{"compound": "ZrMgN2", "space_group": "I4_1/amd", "method": "r²SCAN, harmonic, at constant volume", "r2SCAN harmonic phonon heat capacity at 298 K [J/(mol K)]": 76.0}
{"compound": "La2Au3In5", "space_group": "Cmc21", "method": "r²SCAN, harmonic, at constant volume", "r2SCAN harmonic phonon heat capacity at 298 K [J/(mol K)]": 245}
{"compound": "ScSbSe3", "space_group": "R3m", "method": "r²SCAN+rVV10, harmonic, at constant volume", "r2SCAN harmonic phonon heat capacity at 298 K [J/(mol K)]": 119.5}
{"compound": "AlPO4", "space_group": "Pnma", "method": "r²SCAN, harmonic, at constant volume", "r2SCAN harmonic phonon heat capacity at 298 K [J/(mol K)]": 90.0, "observed": "AlPO4 (berlinite, P3121): heat capacity 93.2 J/(mol K) (single crystal, 298 K)"}